First-principles data

Crystal; Symmetry; Method; Result
monoclinic IrPdPt; C2/m; r²SCAN; "volume of the conventional unit cell 176.9 Å³; number of atoms in the cell 12"
tetragonal Ta2W2Re; I4/mmm; r²SCAN; volume of the conventional unit cell (Z = 2) 163.9 Å³
cubic zirconium(IV) oxide (ZrO2); Fm-3m; r2SCAN+rVV10; volume of the conventional unit cell (12 atoms) 131.2 Å³
orthorhombic BaCu2Si; Cmcm; r²SCAN; volume of the conventional unit cell (16 atoms) 337.1 Å³
tetragonal MgCu2GeTe4; I-42m; PET-OMAD-S (machine-learned potential); "volume of the conventional unit cell 447.9 Å³; number of atoms in the cell 16"
ScAuPd; P4/mmm; PET-OMAD-S (machine-learned potential); "volume of the conventional unit cell 102.4 Å³; number of atoms in the cell 6"
rhombohedral BiAu3Br6; R-3; r2SCAN+D4; "volume of the conventional unit cell (hexagonal axes) 909.9 Å³; number of formula units Z 3"
rhombohedral InAlO3; R3c; PBE+D3; "volume of the conventional unit cell (hexagonal axes) 311.8 Å³; number of atoms in the cell 30"
orthorhombic YNiSi3; Cmmm; revTPSS; volume of the conventional unit cell (Z = 4) 319.0 Å³
MgTi2O4 spinel; Fd-3m; r²SCAN; "volume of the conventional unit cell (Z = 8) 610.4 Å³; volume per atom 10.90 Å³"
KAsO2; Pbcm; r²SCAN; volume of the conventional unit cell (16 atoms) 288.2 Å³
rhombohedral Y4P3; R-3m; r2SCAN+rVV10; "volume of the conventional unit cell (hexagonal axes) 523.7 Å³; number of formula units Z 3"
rhombohedral Pb2Pd3As; R-3m; PET-MAD-S 1.6 (machine-learned potential); "volume of the conventional unit cell (hexagonal axes) 349.1 Å³; number of atoms in the cell 18"
CuSiF6; P-31c; r2SCAN+rVV10; "volume of the conventional unit cell (Z = 2) 163.7 Å³; volume per atom 10.23 Å³"
Ta3CN2; P-6m2; LDA; "volume of the conventional unit cell 63.71 Å³; number of formula units Z 1"
Mg6Si4C4O7; P-3m1; PBEsol; "volume of the conventional unit cell 204.5 Å³; number of formula units Z 1"
tetragonal In2Ga3As4Sb; I-4m2; PBEsol; "volume of the conventional unit cell 519.5 Å³; number of formula units Z 2"
ScCo3B2; P6/mmm; LDA; "volume of the conventional unit cell 57.95 Å³; number of atoms in the cell 6"
tetragonal ThZn4; I4/mmm; PBEsol; "volume of the conventional unit cell 180.2 Å³; number of atoms in the cell 10; volume per atom 18.02 Å³"
monoclinic NaAuCl4; C2/c; PBEsol; volume of the conventional unit cell (Z = 4) 617.1 Å³
tetragonal Ga2TeS2; I41md; r2SCAN+rVV10; "volume of the conventional unit cell 508.6 Å³; number of atoms in the cell 20"
rhombohedral scandium orthoborate (ScBO3); R32; r²SCAN; "volume of the conventional unit cell (hexagonal axes) 630.0 Å³; number of atoms in the cell 60"
cubic Li7Cu; Fm-3m; BEEF-vdW; volume of the conventional unit cell (Z = 4) 548.3 Å³
monoclinic yttrium digermanate (Y2Ge2O7); C2/m; PBEsol; "volume of the conventional unit cell 308.3 Å³; number of atoms in the cell 22"